rocksalt quicklime | QSGW | calculated smallest valence-to-conduction band gap at the same k-point: 7.900 eV; vs lab value: smallest direct gap = 6.88 eV (NaCl structure, 2 K, at X)
a-Ga0.8Al0.2O1.5–GaAs interface | r2SCAN with hybrid band edges (remark: a learned potential made the glass; this method failed its lab check) | conduction band offset ΔE_c (positive if lower in GaAs): 0.15 eV | valence band offset ΔE_v (positive if lower in Ga0.8Al0.2O1.5): 3.63 eV
IrSiZr [Pnma] | BLYP (remark: doubtful: it includes the strain energy of another functional's geometry) | ΔE_f: -0.95 eV/atom
Ni4Ti [I4/m] | optPBE-vdW | D(E) averaged from about 0.4 eV below to about 0.4 eV above E_F: 1.287 states/eV per atom
BaGeSi3O9 [P-6c2], K on Ba's site, in the growth that favours it most | r2SCAN with HSE06 band edges (remark: further charges may be stable) | E_form at the VBM (q = 0): 1.66 eV | E_form at the VBM (q = -1): 2.97 eV
zinc-blende CdTe [F-43m], P on Te's site next to P on Te's site | HSE (remark: the host may rearrange around P_Te–P_Te(0)) | complex binding energy for neutral pair from neutral constituents (> 0 is attractive): 0.64 eV
Co3Ti [P6_3/mmc], (0001) surface plane, 6.2 Å film | r²SCAN (remark: doubtful) | surface formation energy: 2.39 J/m2
Zr3GeO8 [I-42m] | r²SCAN | ε_∞: 4.79 | ε_0 − ε_∞: 18.3 | index of refraction (n): 2.19 | optical anisotropy Δn: 0.085 | below-bandgap Fresnel reflectance: 0.139 | electronic polarizability: 17.6 Å³ per formula unit